{"formula": "Al2Te3", "sg": "#148", "xc": "SCAN+rVV10", "volume of the conventional unit cell (hexagonal axes) [Å³]": 811.1, "number of formula units Z": 6}
{"formula": "Rb(O2)3", "sg": "C2/c", "xc": "r2SCAN", "unit-cell volume [Å³]": 428.1, "number of atoms in the cell": 28, "volume per atom [Å³]": 15.29}
{"formula": "BaPdH", "sg": "P21/c", "xc": "r2SCAN", "cell volume V [Å³]": 272.4, "number of formula units Z": 4}
{"formula": "LaY2Ga", "sg": "#123", "xc": "r2SCAN", "cell volume V [Å³]": 116.7, "number of atoms in the cell": 4}